DFT results

Within r²SCAN+rVV10, C₆H₁₆F₂N₄O₂ (P1) is found to have a distance between the nearest hydrogen and nitrogen atoms of 1.01 Å, a distance between the nearest hydrogen and fluorine atoms of 1.07 Å, a distance between the nearest carbon and hydrogen atoms of 1.09 Å, a distance between the nearest carbon and oxygen atoms of 1.25 Å and a distance between the nearest carbon and nitrogen atoms of 1.33 Å.
Within r²SCAN with HSE06's shift, amorphous 84.4SnO₂–8.7Al₂O₃–6.9Ga₂O₃ (mol%) (remark: a learned potential made the glass) is found to have a refractive index at 633 nm of 2.026.
Within HSE06, a (010)-oriented BaWS₄ surface (P2₁/c) (S-terminated, with S and S beneath, from the bulk band edges) is found to have a surface EA of 4.23 eV.
Within r2SCAN, Zr₂Rh₃Zn₂ (C2/m) is found to have a magnitude of e²qQ/h at the Zn site of 16.8 MHz and a highest-frequency Zn NQR line of 4.83 MHz.
Within r²SCAN+U, BiMn(AsO₄)₂ (I4̄m2) is found to have a ρλ product along the least favorable axis of 613 ×10⁻¹⁶ Ω m² and a degree of spin polarization of the current of 14 %.
AlW4S8 (F-43m) was studied in r2SCAN, where its magnetic polarization J equals 0.050 T and its degree of spin polarisation at the Fermi energy equals -96 %.
V₂Au (P1̄) was studied in HSE06, where its atomic volume equals 14.5 A^3/atom.
Within HSE06, TlRhMo2O8 (P-3m1) is found to have a calculated direct band gap of 3.56 eV, a calculated band gap in the presence of spin-orbit coupling of 3.44 eV and a calculated minimum direct band gap with spin-orbit coupling of 3.55 eV.